Calculated properties

Calculations on Zr2Fe3Co [P6_3/mmc] with MACE-MPA-0 (machine-learned potential) (remark: without LO-TO splitting) yield a highest-frequency Γ mode without LO–TO splitting of 248 1/cm.
With r2SCAN meta-GGA, we obtain for InGe2NbO8 [I-4m2] (remark: without LO-TO splitting) a highest-frequency Γ mode without LO–TO splitting of 908 1/cm.
Calculations on CsCl-type AgZn with GGA-PBEsol (remark: without LO-TO splitting) yield a highest-frequency Γ mode without LO–TO splitting of 163 1/cm.
Calculations on alpha-VIr [Cmmm] (-1% uniaxial strain along [100]) with HSE06 hybrid DFT (remark: without LO-TO splitting) yield a highest-frequency Γ mode without LO–TO splitting of 400 1/cm.
With PET-MAD-S 1.6 (machine-learned potential), we obtain for IrRh7 [Fm-3m] (remark: without LO-TO splitting) a highest-frequency Γ mode without LO–TO splitting of 234 1/cm.
With PET-OMAD-S (machine-learned potential), we obtain for PtZn2Al [Pmmn] (remark: without LO-TO splitting) a highest-frequency Γ mode without LO–TO splitting of 276 1/cm.
Calculations on Ta2W2Cu [C2/m] (on the lattice of Ta2W2Mo) with r2SCAN meta-GGA (remark: without LO-TO splitting) yield a highest-frequency Γ mode without LO–TO splitting of 181 1/cm.
Calculations on Sb4Se4TeS [P2/m] (-0.5% biaxial strain in the (001) plane) with MACE-MPA-0+D3(BJ) (machine-learned potential) (remark: without LO-TO splitting) yield a highest-frequency Γ mode without LO–TO splitting of 209 1/cm.
Calculations on Ca3Mn2FeO9 [P3m1] with MACE-MPA-0 (machine-learned potential) (remark: without LO-TO splitting) yield a highest-frequency Γ mode without LO–TO splitting of 630 1/cm.
With r2SCAN+rVV10, we obtain for ScPSe2S2 [P-1] (remark: without LO-TO splitting) a highest-frequency Γ mode without LO–TO splitting of 583 1/cm.
With HSE06 hybrid DFT, we obtain for Hf3NbC2N2 [P-6m2] (remark: without LO-TO splitting) a highest-frequency Γ mode without LO–TO splitting of 740 1/cm.
With r2SCAN meta-GGA, we obtain for SrGa2GeO6 [C2/c] (remark: has imaginary modes; without LO-TO splitting) a highest-frequency Γ mode without LO–TO splitting of 902 1/cm.